r2SCAN meta-GGA gives rhombohedral Y3O3Te (space group R-3) a formation energy relative to the convex hull of 107 meV per atom, an energy of cohesion of 6.45 eV per atom, a density ρ of 5.34 g/cm^3 and a DFT+SOC formation energy of -3.137 eV per atom.
r²SCAN+rVV10 with HSE06 band edges predicts that an O vacancy defect in leiteite (ZnAs2O4) (4e (0.5, 0.24, 0.69)) has an ε(0/+2) − Ev of 1.93 eV, an Ec − ε(0/+2) of 2.91 eV, an ε(-2/0) − Ev of 3.60 eV and an Ec − ε(-2/0) of 1.24 eV.
r2SCAN meta-GGA gives hexagonal Sn2NiY6 (space group P-62m) an atomic volume of 27.4 Å^3/atom.
r²SCAN+U predicts that orthorhombic V2O9P2 (space group Pbcn) has a G-modulus of 66 GPa and an E of 152 GPa.
r2SCAN meta-GGA predicts that TaAs (space group I41md) has a net magnetic moment μ of 0.00 Bohr magnetons per atom.
r2SCAN meta-GGA gives hexagonal SnPdY (space group P-62m) a formation energy per atom of -0.89 eV per atom.
r²SCAN+rVV10 predicts that tetragonal VCs4Te4 (space group P42/nmc) has a net magnetic moment μ of 0.11 Bohr magnetons per atom.
r2SCAN meta-GGA gives PbAc2MgO6 (space group P21/c) a formation energy relative to the convex hull of 0.0 meV per atom, an energy of cohesion of 5.63 eV per atom, a density ρ of 9.08 g/cm^3 and a DFT+SOC formation energy of -2.743 eV per atom.
r²SCAN+rVV10 predicts that SrCa2Zn2Si2 (space group R-3m) (remark: metallic, and in good metals electrons carry most of the heat) has a K/μ of 1.46, a vl of 4.95 km s⁻¹, a vt of 2.97 km s⁻¹, a mean acoustic wave velocity of 3.28 km s⁻¹, a ΘD of 330 K and a minimum phonon thermal conductivity of 0.69 W/m-K.
HSE06 with spin-orbit coupling where it matters, at 300 K predicts that orthorhombic TaBi3O7 (space group C2221) has an electron density-of-states effective mass (HSE06) of 2.79 m_e.
r2SCAN meta-GGA predicts that tetragonal TaIrCuO6 (space group P42nm) has a formation energy per atom of -1.64 eV per atom.
r²SCAN + SOC gives trigonal IrBaNaF6 (space group P312) a ΔSO of 0.76 eV, a VB spin splitting of 47 meV and a SOC-induced conduction-band spin splitting of 41 meV.